1. orthorhombic O₇Sr₂Ta₂ in Cmcm, No. 63: r2SCANh conventional cell volume 612.9 Å³, number of formula units Z 4
2. triclinic C₁₄H₁₂Cl₆Si₂ in P1̄, No. 2: r2SCAN+rVV10 conventional cell volume (Z = 1) 441.7 Å³
3. Sc3Ge2 in R3m: DFT-r2SCAN conventional cell volume (hexagonal axes) 2992 Å³, number of formula units Z 30
4. rhombohedral Al₂S₃ in R3, No. 146: revPBE conventional cell volume (hexagonal axes) 684.4 Å³, number of formula units Z 6
5. hexagonal B₄CrFe in P6/mmm, No. 191: PET-OMat-S (machine-learned potential) conventional cell volume 89.16 Å³, number of atoms in the cell 12
6. orthorhombic MgO₅V₂ in Cmcm, No. 63: DFT-HSE06 conventional cell volume 403.2 Å³, number of atoms in the cell 32
7. rutile-type F₂V: PBE+U conventional cell volume (Z = 2) 79.67 Å³
8. monoclinic CO₈Si₃ in C2, No. 5: SevenNet-0+D3(BJ) (machine-learned potential) conventional cell volume 341.6 Å³, number of formula units Z 2
9. HoMnPS in P3m1: r2SCAN+rVV10 conventional cell volume 345.6 Å³, number of formula units Z 4
10. orthorhombic Pt₁₄TiV in Imm2, No. 44: SevenNet-0 (machine-learned potential) conventional cell volume 496.1 Å³, number of formula units Z 2
11. tetragonal Au₅MgSr in I4̄m2, No. 119: DFT-r2SCAN conventional cell volume 282.5 Å³, number of formula units Z 2
12. hexagonal K₄Na₂PSb in P6̄m2, No. 187: DFT-r2SCAN conventional cell volume 271.6 Å³, number of formula units Z 1
13. monoclinic MgO₃Zn₂ in Cm, No. 8: MACE-MPA-0 (machine-learned potential) conventional cell volume (Z = 4) 295.5 Å³, volume per atom 12.31 Å³
14. orthorhombic O₂Zr in Pbcn, No. 60: r2SCAN+U conventional cell volume (Z = 4) 149.3 Å³
15. monoclinic Cu₄NiO₅ in C2/m, No. 12: DFT-r2SCAN conventional cell volume 195.6 Å³, number of atoms in the cell 20
16. trigonal NiS₂ in P3̄m1, No. 164: rev-vdW-DF2 conventional cell volume (Z = 1) 45.32 Å³